Calculated properties

We ran r²SCAN+U on K2MnV2O7 in P-421m and found that its magnetic moment is 0.00 μB/formula unit.